DFT results

Task: estimate the vdW-DF-C09 result for ordered HfS₁.₅Te₀.₅ (P3m1).
Answer: volume 22.9 Å³ per atom